First-principles data

Crystal & Space group & Case & Theory & Average volume per atom [Å³/atom] \\
\hline
GeV$_{4}$Se$_{8}$ & Imm2 & - & r²SCAN & 21.6 \\
CuPd$_{2}$Fe & P4/mmm & under uniaxial strain of -1.5% in the [001] direction & EAM (force field) & 13.4 \\
Zr$_{3}$TiC$_{2}$Pb$_{2}$ & P3m1 & - & r²SCAN & 17.9 \\
YCuSnS3 & P21/m & - & SG4 & 20.3 \\